With LDA, we obtain for GeN4Si2 (space group R3m, No. 160) a unit cell volume (hexagonal axes) of 364.8 Å³, a number of atoms in the cell of 42 and a volume per atom of 8.685 Å³.
With r²SCAN+rVV10, we obtain for Cs3Sr2CeSe6 (space group C2/m) a unit cell volume of 854.4 Å³ and a number of atoms in the cell of 24.
With PW91, we obtain for CrFeNiZn (space group P4mm, No. 99) a unit cell volume (Z = 1) of 51.68 Å³.
With rev-vdW-DF2, we obtain for HfSe6TiZr (space group Cm, No. 8) a unit cell volume of 428.1 Å³ and a number of formula units Z of 2.
With r²SCAN0, we obtain for AlF6K2Li (space group P63mc, No. 186) a unit cell volume (60 atoms) of 712.2 Å³ and a volume per atom of 11.87 Å³.
Calculations on MgBeSi (space group P4/nmm) with r2SCAN yield a unit cell volume (6 atoms) of 89.28 Å³.
Calculations on CrFeMn3S5 (space group P3m1, No. 156) with r2SCAN yield a unit cell volume (Z = 1) of 164.0 Å³.
With PET-OMat-S (machine-learned potential), we obtain for Co3Ge2In2 (space group Immm, No. 71) a unit cell volume of 217.7 Å³ and a number of atoms in the cell of 14.
With PBE, we obtain for Ge3N8Si3 (space group Imm2, No. 44) a unit cell volume of 261.0 Å³, a number of formula units Z of 2 and a volume per atom of 9.322 Å³.
With r2SCAN, we obtain for AuBr2Cl2K2 (space group Cmmm, No. 65) a unit cell volume (Z = 2) of 442.6 Å³ and a volume per atom of 31.61 Å³.
With r2SCAN, we obtain for C2VZr (space group P63/mmc, No. 194) a unit cell volume of 87.04 Å³ and a number of atoms in the cell of 8.
Calculations on GeO8SiSn2 (space group Pm, No. 6) with PBEsol yield a unit cell volume of 124.5 Å³ and a number of formula units Z of 1.
With r2SCAN, we obtain for AlAs4GaIn4Sb2 (space group P3m1, No. 156) a unit cell volume (12 atoms) of 344.2 Å³.
Calculations on GaRu4Zr3 (space group P4/mmm, No. 123) with r2SCAN yield a unit cell volume of 131.1 Å³, a number of formula units Z of 1 and a volume per atom of 16.39 Å³.
With PBEsol, we obtain for BiInGa2O6 (space group R3) a unit cell volume (hexagonal axes, 30 atoms) of 366.8 Å³ and a volume per atom of 12.23 Å³.
With r2SCAN, we obtain for GaLi3O4Rb2 (space group Ibam, No. 72) a unit cell volume of 540.8 Å³ and a number of atoms in the cell of 40.